First-principles data

Calculations on NaCdSbTe3 (No. 11) with r²SCAN+rVV10 yield a volume of the unit cell (Z = 2) of 388.4 Å³.
Calculations on CoNiPt2 (No. 187) with DFT-PBEsol yield a volume of the unit cell of 104.6 Å³ and a number of formula units Z of 2.
Calculations on Ta3VMoC5 (No. 8) with DFT-PBEsol yield a conventional cell volume (20 atoms) of 208.4 Å³.
Calculations on FePd3Ga4 (No. 146) with DFT-r2SCAN yield a unit-cell volume (hexagonal axes, 24 atoms) of 347.5 Å³ and a volume per atom of 14.48 Å³.
Calculations on HfSn2O6 (No. 8) with DFT-PBEsol yield a unit-cell volume of 235.9 Å³ and a number of formula units Z of 2.
With DFT-r2SCAN, we obtain for CsKH2Br4 (No. 97) a cell volume V of 510.9 Å³ and a number of atoms in the cell of 16.
With DFT-r2SCAN, we obtain for CuCd2InSe4 (No. 121) a unit cell volume of 426.2 Å³, a number of atoms in the cell of 16 and a volume per atom of 26.64 Å³.
With rev-vdW-DF2, we obtain for BaSr2Mg2As4 (No. 12) a unit cell volume (18 atoms) of 506.2 Å³ and a volume per atom of 28.12 Å³.
With MS2, we obtain for CdAsP (No. 24) a unit cell volume (12 atoms) of 281.2 Å³ and a volume per atom of 23.43 Å³.
With r²SCAN+rVV10, we obtain for BaPt4Ge12 (Im-3) a cell volume V of 655.2 Å³, a number of atoms in the cell of 34 and a volume per atom of 19.27 Å³.
Calculations on rock-salt LiBr (Fm-3m) with PET-OMAD-S (machine-learned potential) yield a cell volume V of 158.4 Å³ and a number of formula units Z of 4.
Calculations on Ca3Mg (No. 221) with DFT (LDA) yield a unit cell volume (Z = 1) of 138.6 Å³.